EuB₂O₃F₂ in P31m by DFT (r2SCAN) -> unit-cell volume 78.88 Å³, number of formula units Z 1
Ba₃GeS₅ in Pnma by r2SCAN+rVV10 -> unit-cell volume (36 atoms) 987.1 Å³
Ta₃VMn₈ in P3m1 by DFT (r2SCAN) -> unit-cell volume (12 atoms) 164.2 Å³
Ra₂TiReO₆ in Cmm2 by r2SCAN+U -> unit-cell volume 541.2 Å³, number of atoms in the cell 40